Compound  Space group  System  Theory  Result
ZrSnS$_{2}$Se$_{2}$  Imm2  -  r2SCAN  lowest optical phonon frequency at Γ (imaginary shown as negative) 33.82 cm^-1; mean κ$_{lat}$ (T = 300 K) 1.407 W/mK; mean phonon thermal conductivity κ$_{ph}$ at 300 K, excluding phonon-isotope scattering 1.411 W/mK
β-moly disilicide  P6$_{2}$22  +2.4% isotropic strain within the (10$\bar{1}$0) plane  PET-OMat-S+D3(BJ) (machine-learned potential)  lowest optical phonon frequency at Γ (imaginary shown as negative) 181.8 cm^-1
hafnium zinc gallium nitride (Hf$_{4}$ZnGaN$_{2}$)  P$\bar{6}$m2  -  PBEsol  lowest optical phonon frequency at Γ (imaginary shown as negative) 53.47 cm^-1; phonon-limited in-plane resistivity ρ$_{ab}$ at 300 K 36.24 μΩ-cm; c-axis ρ$_{e}$-ph at 300 K 54.96 μΩ-cm; electron-phonon coupling parameter 0.432; mean free path l$_{e}$ of conduction electrons at 300 K 7.218 nm
Ru-Ag-Ga compound Ru$_{2}$AgGa$_{4}$  I4/mmm  -  PBEsol  lowest optical phonon frequency at Γ (imaginary shown as negative) 32.43 cm^-1
Ti-Fe-Co-Au compound TiFe$_{2}$Co$_{2}$Au  Imm2  -1% isotropic strain within the (001) plane  CHGNet 0.3.0 (machine-learned potential)  lowest optical phonon frequency at Γ (imaginary shown as negative) -76.76 cm^-1
germanium  Ia$\bar{3}$  -  r2SCAN  lowest optical phonon frequency at Γ (imaginary shown as negative) 90.54 cm^-1
ordered Mg$_{0.25}$Zn$_{0.75}$S$_{0.5}$Se$_{0.5}$  R3m  uniaxial strain ∥ [0001]: +1%, transverse dimensions constant  r2SCAN  lowest optical phonon frequency at Γ (imaginary shown as negative) 46.51 cm^-1; relative permittivity ε$_{r}$ (electronic contribution, averaged over directions) 5.370; orientationally averaged refractive index in the long-wavelength limit 2.317; Δn (n$_{e}$ − n$_{o}$) -0.006
TiMoSi$_{2}$C$_{4}$  P3m1  -  r2SCAN  lowest optical phonon frequency at Γ (imaginary shown as negative) 106.4 cm^-1